Computed values

Q: What does HSE06+SOC give for electron carriers in Ba3 S5 Si1 [Pnma]?
A: The highest power factor over relaxation time (300 K) is 8.4 ×10¹⁰ W/(m K² s), the highest power factor over relaxation time (600 K) is 18 ×10¹⁰ W/(m K² s) and the highest power factor over relaxation time (900 K) is 22 ×10¹⁰ W/(m K² s).

Task: estimate the r2SCAN+SOC result for electron carriers in Ba3 Ca1 O4 [Amm2].
Answer: highest power factor over relaxation time (with a coefficient of at least 100 microvolt per K, 300 K) 4.1 ×10¹⁰ W/(m K² s) and highest power factor over relaxation time (with a coefficient of at least 100 microvolt per K, 600 K) 27 ×10¹⁰ W/(m K² s)

Q: What does HSE06+SOC give for electron carriers in Al2 Mg1 Te4 [I4̄]?
A: The highest power factor over relaxation time (300 K) is 15 ×10¹⁰ W/(m K² s), the highest power factor over relaxation time (600 K) is 48 ×10¹⁰ W/(m K² s) and the highest power factor over relaxation time (900 K) is 85 ×10¹⁰ W/(m K² s).

Q: What does r2SCAN+SOC give for electrons in LaBO3 [Pnma] (remark: The electrons are so heavy that they may hop rather than move in bands, which the calculation assumes)?
A: The highest power factor over relaxation time (300 K) is 5.7 ×10¹⁰ W/(m K² s), the highest power factor over relaxation time (600 K) is 4.9 ×10¹⁰ W/(m K² s) and the highest power factor over relaxation time (900 K) is 4.0 ×10¹⁰ W/(m K² s).

Q: What does HSE06+SOC give for electron carriers in 1T-zirconium diselenide?
A: The highest power factor over relaxation time (with a coefficient of at least 100 microvolt per K, 300 K) is 20 ×10¹⁰ W/(m K² s).

Task: estimate the r2SCAN+SOC result for electron carriers in O5 Te1 Zr1 [C2/c].
Answer: highest power factor over relaxation time (with a coefficient of at least 100 microvolt per K, 900 K) 19 ×10¹⁰ W/(m K² s)

Task: estimate the HSE06+SOC result for hole carriers in wurtzite indium(III) phosphide.
Answer: highest power factor over relaxation time (300 K) 6.5 ×10¹⁰ W/(m K² s), highest power factor over relaxation time (600 K) 23 ×10¹⁰ W/(m K² s) and highest power factor over relaxation time (900 K) 46 ×10¹⁰ W/(m K² s)

Q: What does HSE06+SOC give for electron carriers in tantala [Pbam]?
A: The highest power factor over relaxation time (with a coefficient of at least 100 microvolt per K, 300 K) is 6.8 ×10¹⁰ W/(m K² s).

Task: estimate the HSE06+SOC result for electron carriers in low-temperature monoclinic barium bismuthate [P2₁/c].
Answer: highest power factor over relaxation time (with a coefficient of at least 100 microvolt per K, 300 K) 4.3 ×10¹⁰ W/(m K² s) and highest power factor over relaxation time (with a coefficient of at least 100 microvolt per K, 600 K) 20 ×10¹⁰ W/(m K² s)

Task: estimate the r2SCAN+SOC result for hole carriers in Co1 Ge1 Ta1 [Pnma] (remark: The undoped crystal's own electrons and holes change the coefficient by 10 μV/K or more up to 10²¹ per cm³ at 300 K, up to 10²¹ at 600 K and up to 10²¹ at 900 K, and the second set's often at heavier doping and lower temperature too. Those values, of which some even have their sign reversed, hang on the overlap, and on giving electrons and holes the same relaxation time. HSE06 gives these bands no gap).
Answer: highest power factor over relaxation time (300 K) 1.6 ×10¹⁰ W/(m K² s), highest power factor over relaxation time (600 K) 1.0 ×10¹⁰ W/(m K² s) and highest power factor over relaxation time (900 K) 0.31 ×10¹⁰ W/(m K² s)

Q: What does HSE06+SOC give for electron carriers in N2 W1 Zn1 [P6₃mc]?
A: The highest power factor over relaxation time (with a coefficient of at least 100 microvolt per K, 300 K) is 15 ×10¹⁰ W/(m K² s).

Q: What does HSE06+SOC give for electron carriers in glaserite-type tripotassium sodium diselenate?
A: The highest power factor over relaxation time (300 K) is 3.0 ×10¹⁰ W/(m K² s), the highest power factor over relaxation time (600 K) is 8.3 ×10¹⁰ W/(m K² s) and the highest power factor over relaxation time (900 K) is 15 ×10¹⁰ W/(m K² s).

Task: estimate the r2SCAN+SOC result for electron carriers in Ga4 O8 Sn1 [C2/m].
Answer: highest power factor over relaxation time (300 K) 2.2 ×10¹⁰ W/(m K² s), highest power factor over relaxation time (600 K) 6.0 ×10¹⁰ W/(m K² s) and highest power factor over relaxation time (900 K) 11 ×10¹⁰ W/(m K² s)

Task: estimate the HSE06+SOC result for electron carriers in orthorhombic perovskite yttrium scandate.
Answer: highest power factor over relaxation time (300 K) 27 ×10¹⁰ W/(m K² s), highest power factor over relaxation time (600 K) 41 ×10¹⁰ W/(m K² s) and highest power factor over relaxation time (900 K) 44 ×10¹⁰ W/(m K² s)

Q: What does HSE06+SOC give for electron carriers in bismuth tetroxide [C2/c]?
A: The highest power factor over relaxation time (300 K) is 7.9 ×10¹⁰ W/(m K² s), the highest power factor over relaxation time (600 K) is 19 ×10¹⁰ W/(m K² s) and the highest power factor over relaxation time (900 K) is 30 ×10¹⁰ W/(m K² s).

Task: estimate the r2SCAN+SOC result for holes in SrV2F12 [P-4m2] (remark: The holes are so heavy that they may hop rather than move in bands, which the calculation assumes).
Answer: highest power factor over relaxation time (300 K) 3.0 ×10¹⁰ W/(m K² s), highest power factor over relaxation time (600 K) 4.7 ×10¹⁰ W/(m K² s) and highest power factor over relaxation time (900 K) 7.6 ×10¹⁰ W/(m K² s)

Q: What does r2SCAN+SOC give for electron carriers in Br3 Cs1 Yb1 [Pm3̄m] (remark: The undoped crystal's own electrons and holes change the coefficient by 10 μV/K or more up to 10¹⁹ per cm³ at 600 K and up to 10¹⁹ at 900 K, and the second set's often at heavier doping and lower temperature too. Those values hang on the gap, and on giving electrons and holes the same relaxation time. r2SCAN usually makes a gap too narrow. HSE06 gives these bands a gap of 2.36 eV)?
A: The highest power factor over relaxation time (with a coefficient of at least 100 microvolt per K, 300 K) is 2.3 ×10¹⁰ W/(m K² s) and the highest power factor over relaxation time (with a coefficient of at least 100 microvolt per K, 600 K) is 29 ×10¹⁰ W/(m K² s).

Task: estimate the r2SCAN+SOC result for hole carriers in Cd1 Mg2 Se2 Te1 [Cmc2₁].
Answer: highest power factor over relaxation time (300 K) 7.2 ×10¹⁰ W/(m K² s), highest power factor over relaxation time (600 K) 15 ×10¹⁰ W/(m K² s) and highest power factor over relaxation time (900 K) 20 ×10¹⁰ W/(m K² s)

Task: estimate the HSE06+SOC result for hole carriers in As2 Ba1 Sr1 [P6̄2m].
Answer: highest power factor over relaxation time (with a coefficient of at least 100 microvolt per K, 300 K) 3.3 ×10¹⁰ W/(m K² s)

Q: What does HSE06+SOC give for hole carriers in Cu3 Nb1 S1 Se3 [R3m]?
A: The highest power factor over relaxation time (300 K) is 12 ×10¹⁰ W/(m K² s), the highest power factor over relaxation time (600 K) is 34 ×10¹⁰ W/(m K² s) and the highest power factor over relaxation time (900 K) is 51 ×10¹⁰ W/(m K² s).

Q: What does r2SCAN+SOC give for electrons in Rb3ZnH5 [I4/mcm]?
A: The highest power factor over relaxation time (300 K) is 11 ×10¹⁰ W/(m K² s), the highest power factor over relaxation time (600 K) is 33 ×10¹⁰ W/(m K² s) and the highest power factor over relaxation time (900 K) is 58 ×10¹⁰ W/(m K² s).

Task: estimate the r2SCAN+SOC result for electron carriers in Ca1 N4 P2 [Cc].
Answer: highest power factor over relaxation time (with a coefficient of at least 100 microvolt per K, 300 K) 16 ×10¹⁰ W/(m K² s)

Q: What does HSE06+SOC give for electrons in ZnCl2 [I-42d]?
A: The highest power factor over relaxation time (300 K) is 2.7 ×10¹⁰ W/(m K² s), the highest power factor over relaxation time (600 K) is 7.3 ×10¹⁰ W/(m K² s) and the highest power factor over relaxation time (900 K) is 13 ×10¹⁰ W/(m K² s).

Q: What does HSE06+SOC give for electron carriers in Ga2 Mg2 Se5 [P3̄m1]?
A: The highest power factor over relaxation time (with a coefficient of at least 100 microvolt per K, 900 K) is 8.1 ×10¹⁰ W/(m K² s).